Simulation summary

[r²SCAN] Ag5MnSe5 in No. 12: total magnetic moment = 0.00 μB per formula unit